Calculated properties

Within DFT-r2SCAN, Ca3ZrNb2N6 [C2/m] is found to have a volume of the unit cell of 298.8 Å³, a number of formula units Z of 2 and a volume per atom of 12.45 Å³.

Sc2Te2S [Fddd] was studied in r²SCAN+rVV10, where its volume of the unit cell equals 2115 Å³ and its number of atoms in the cell equals 80.

Within DFT-HSE06, Mg4RhCd [P4/mmm] is found to have a volume of the unit cell (6 atoms) of 114.1 Å³ and a volume per atom of 19.02 Å³.

Within r²SCAN+rVV10, Na3Tl3HgCl8 [R-3m] is found to have a volume of the unit cell (hexagonal axes, Z = 3) of 1243 Å³.

Within r²SCAN+U+rVV10, Ti2V4O9 [P-3c1] is found to have a volume of the unit cell (30 atoms) of 306.6 Å³.

Within DFT-HSE06, AgSbSn2 [P4/mmm] is found to have a volume of the unit cell (4 atoms) of 98.95 Å³.

Within DFT-r2SCAN, BeSe [Pmmn] is found to have a volume of the unit cell of 634.0 Å³, a number of atoms in the cell of 36 and a volume per atom of 17.61 Å³.

Within DFT-r2SCAN, In3Al2Sb5 [R3m] is found to have a volume of the unit cell (hexagonal axes) of 984.9 Å³ and a number of atoms in the cell of 30.

Pb4MgS5 [I4] was studied in DFT-HSE06, where its volume of the unit cell (20 atoms) equals 502.1 Å³.

VTc2O6 [P42/mnm] was studied in r²SCAN+U, where its volume of the unit cell equals 191.3 Å³ and its number of formula units Z equals 2.

Within DFT-HSE06, NaTlS2 [P-6m2] is found to have a volume of the unit cell of 111.1 Å³ and a number of formula units Z of 1.

Ga2Te3 (gallium(III) telluride) [Cc] was studied in DFT-r2SCAN, where its volume of the unit cell (20 atoms) equals 641.8 Å³.